Simulation summary

r²SCAN+U shifted to the HSE06 gap gives hexagonal BaGa3Cr9O19 in P63mc a static index of refraction (electronic only) of 2.10, a high-frequency dielectric constant of 4.43, an index of refraction at 589 nm of 2.16, an optical birefringence (λ → ∞) of 0.044, a Δn(589 nm) of 0.047 and an Abbe number (νd) of 29.